Simulation summary

phi-AgIn2 (I4/mcm)
functional: HSE06
unit-cell volume (Z = 4): 272.2 Å³

B2 MgLi
functional: PBE
cell volume: 40.29 Å³
number of formula units Z: 1
volume per atom: 20.15 Å³

cristobalite-type BAsO4 (I-4, tetragonal)
functional: r²SCAN+rVV10
conventional cell volume: 134.9 Å³
number of formula units Z: 2

TiSn3S8 (R-3m, rhombohedral)
functional: PBEsol
unit cell volume (hexagonal axes): 799.9 Å³
number of atoms in the cell: 36

MgPdBi2 (P3m1)
functional: r²SCAN+rVV10
volume of the conventional unit cell: 402.4 Å³
number of formula units Z: 4

ZrSnO4 (Pmn21, orthorhombic)
functional: rigid-ion Morse (force field)
cell volume (12 atoms): 148.7 Å³
volume per atom: 12.39 Å³

Pt3Ni2 (P-3m1, trigonal)
functional: PET-OMAD-S (machine-learned potential)
unit cell volume (Z = 1): 71.06 Å³

Sr3Co2Ga3 (C2/m)
functional: r2SCAN
cell volume V (16 atoms): 394.2 Å³

Cu3TaSe2S2 (Cmm2, orthorhombic)
functional: MACE-MPA-0 (machine-learned potential)
conventional cell volume (Z = 2): 360.2 Å³

TiFePdSi2 (I-4m2, tetragonal)
functional: PET-OMat-S (machine-learned potential)
unit cell volume: 142.1 Å³
number of atoms in the cell: 10

Sn3PbSSe2Te (I4/mmm)
functional: PET-MAD-S 1.6 (machine-learned potential)
volume of the unit cell (32 atoms): 917.4 Å³
volume per atom: 28.67 Å³

Bi2CuFeO6 (R3, rhombohedral)
functional: r²SCANh
unit cell volume (hexagonal axes, 30 atoms): 359.1 Å³
volume per atom: 11.97 Å³

AuGeSb (P3m1, trigonal)
functional: HSE06
unit cell volume (Z = 1): 65.37 Å³

LaYIr2Al (C2, monoclinic)
functional: PBEsol
cell volume V (10 atoms): 206.5 Å³

Ag3Bi2AsSe6 (P-3m1, trigonal)
functional: r2SCAN
unit cell volume: 283.9 Å³
number of formula units Z: 1
volume per atom: 23.65 Å³

RbKCu2O4 (Amm2, orthorhombic)
functional: MACE-MPA-0+D3(BJ) (machine-learned potential)
remark: doubtful: it relaxed to a cell whose proportions differ from the given one's by over 8%
unit cell volume: 289.6 Å³
number of formula units Z: 2